Calculated properties

Beryllium at the boron position in RbNa2BO3 (Pmmn) (under the most favorable growth conditions for the defect) was studied in r2SCAN with HSE06 band edges (remark: further charges may be stable), where its defect formation energy ΔH_D,q (q = 0, E_F = E_V) equals -0.04 eV and its defect formation energy ΔH_D,q (q = -1, E_F = E_V) equals 2.18 eV.

Within r2SCAN with HSE06 band edges, fluorine at the sulfur position in wurtzite-stannite Cu2ZnSnS4 (Wyckoff position 2a at (0, 0.32, 0.87), chemical potentials most favourable to the defect) (remark: further charges may be stable) is found to have a defect formation energy ΔH_D,q (q = +1, E_F = E_V) of 0.62 eV and a defect formation energy ΔH_D,q (q = -1, E_F = E_V) of 2.14 eV.

A native indium interstitial in In2Se3 (Imm2) (under the most favorable growth conditions for the defect) was studied in r2SCAN+rVV10 with HSE06 band edges (remark: further charges may be stable), where its defect formation energy ΔH_D,q (q = +3, E_F = E_V) equals -0.69 eV and its defect formation energy ΔH_D,q (q = +1, E_F = E_V) equals 1.07 eV.

Within r2SCAN with HSE06 band edges, carbon at the nitrogen position in BaSiN2 (Cmce) (Wyckoff position 8e (0.25, 0.4, 0.25), at the chemical potential limit most favorable to the defect) is found to have a defect formation energy ΔH_D,q (q = +1, E_F = E_V) of 1.07 eV, a defect formation energy ΔH_D,q (q = 0, E_F = E_V) of 1.68 eV and a defect formation energy ΔH_D,q (q = -1, E_F = E_V) of 3.23 eV.